Computed values

LiGeSeS in C2/m was studied in r2SCAN+D4, where its net moment equals 0.00 μB/atom.

Within HISS, FeRu5Sn6 in C2/m is found to have a net moment of 0.58 μB/atom.